DFT results

r2SCAN predicts that lithium ditungstate [P21/c] has a total magnetic moment of 0.00 μB per formula unit.
PBE0 gives stannite CCoTS (remark: in its own antiferromagnetic order) a total magnetic moment per formula unit of 0.00 μB.